{"formula": "tetragonal Ta2Co", "sg": "I4/mcm, no. 140", "xc": "EAM (force field)", "volume of the unit cell (Z = 4) [Å³]": 188.8}
{"formula": "rhombohedral Fe2NF", "sg": "R-3m, no. 166", "xc": "MACE-MPA-0 (machine-learned potential)", "unit cell volume (hexagonal axes) [Å³]": 158.1, "number of formula units Z": 3, "volume per atom [Å³]": 13.18}
{"formula": "tetragonal Ti2CuAl", "sg": "P4/mmm, no. 123", "xc": "r2SCAN+rVV10", "volume of the unit cell [Å³]": 59.33, "number of atoms in the cell": 4}
{"formula": "tetragonal Mn6Be7", "sg": "I4/mmm, no. 139", "xc": "DFT-r2SCAN", "unit cell volume (Z = 2) [Å³]": 260.3, "volume per atom [Å³]": 10.01}
{"formula": "cubic MoPbO4", "sg": "P213, no. 198", "xc": "DFT-r2SCAN", "conventional cell volume (24 atoms) [Å³]": 397.1}
{"formula": "Na4CuO3", "sg": "Cc", "xc": "MACE-MPA-0 (machine-learned potential)", "volume of the conventional unit cell (32 atoms) [Å³]": 476.3}
{"formula": "TlHIBr", "sg": "Ima2", "xc": "TPSS", "unit cell volume (16 atoms) [Å³]": 530.9, "volume per atom [Å³]": 33.18}
{"formula": "tetragonal Rh6GeSi", "sg": "P4/mmm, no. 123", "xc": "PET-OMat-S (machine-learned potential)", "unit-cell volume [Å³]": 111.2, "number of atoms in the cell": 8, "volume per atom [Å³]": 13.90}
{"formula": "hexagonal LiGeCl3", "sg": "P63, no. 173", "xc": "rev-vdW-DF2", "volume of the conventional unit cell [Å³]": 231.7, "number of atoms in the cell": 10, "volume per atom [Å³]": 23.17}
{"formula": "tetragonal SiGeS4", "sg": "I41/a, no. 88", "xc": "MACE-MPA-0+D3(BJ) (machine-learned potential)", "unit cell volume [Å³]": 510.1, "number of formula units Z": 4}
{"formula": "rhombohedral Y3C2", "sg": "R-3m, no. 166", "xc": "OFR2", "volume of the unit cell (hexagonal axes) [Å³]": 313.2, "number of atoms in the cell": 15}
{"formula": "Cr2IrB6", "sg": "Cmcm", "xc": "DFT-r2SCAN", "unit cell volume (Z = 4) [Å³]": 299.9}
{"formula": "W4GaC2As", "sg": "P-6m2", "xc": "DFT-r2SCAN", "volume of the conventional unit cell [Å³]": 107.0, "number of formula units Z": 1, "volume per atom [Å³]": 13.38}
{"formula": "InBSb2", "sg": "P3m1", "xc": "DFT (LDA)", "unit-cell volume (Z = 1) [Å³]": 97.46, "volume per atom [Å³]": 24.36}
{"formula": "monoclinic Y2Zn2O5", "sg": "C2/m, no. 12", "xc": "DFT-r2SCAN", "conventional cell volume [Å³]": 253.1, "number of atoms in the cell": 18}
{"formula": "Tl4In8SnSi2Te19", "sg": "C2", "xc": "r2SCAN+rVV10", "conventional cell volume (Z = 2) [Å³]": 2408}
{"formula": "hexagonal TiTaAl", "sg": "P63/mmc, no. 194", "xc": "EAM (force field)", "conventional cell volume (6 atoms) [Å³]": 109.3}
{"formula": "tetragonal Sr2Cu6As5", "sg": "I4/mmm, no. 139", "xc": "DFT-r2SCAN", "volume of the conventional unit cell (Z = 2) [Å³]": 463.1}
{"formula": "tetragonal bismuth oxybromide", "xc": "B3LYP", "remark": "it relaxed far from the starting structure", "cell volume V (6 atoms) [Å³]": 183.4}
{"formula": "monoclinic TaPd5", "sg": "P2/m, no. 10", "xc": "SevenNet-0 (machine-learned potential)", "cell volume (6 atoms) [Å³]": 94.02}
{"formula": "orthorhombic Fe2SnPb", "sg": "Imm2, no. 44", "xc": "DFT-r2SCAN", "conventional cell volume (Z = 6) [Å³]": 467.1}
{"formula": "tetragonal Ta2Al", "sg": "I4/mmm, no. 139", "xc": "DFT-PBEsol", "cell volume (6 atoms) [Å³]": 102.2}
{"formula": "hexagonal BaZnSi", "sg": "P63/mmc, no. 194", "xc": "MACE-MPA-0 (machine-learned potential)", "unit cell volume [Å³]": 164.5, "number of formula units Z": 2}
{"formula": "hexagonal MgTi", "sg": "P-6m2, no. 187", "xc": "DFT-r2SCAN", "unit-cell volume (6 atoms) [Å³]": 116.8}